DFT results

When SrBi$_3$ (space group C2/m, no. 12) is calculated with r2SCAN+rVV10, the principal component of the electric field gradient at the strontium site is 1.67 ×10²¹ V/m², the asymmetry parameter of the electric field gradient at Sr is 0.93, the modulus of the strontium nuclear quadrupole coupling e²Qq/h is 12.3 MHz and the highest nuclear quadrupole resonance frequency of strontium is 1.91 MHz.
We ran DFT (r2SCAN) on Li$_2$BaSrAsP (space group P3m1, no. 156) and found that its principal component of the electric field gradient at the phosphorus site is 0.58 ×10²¹ V/m² and its asymmetry parameter of the electric field gradient at P is 0.00.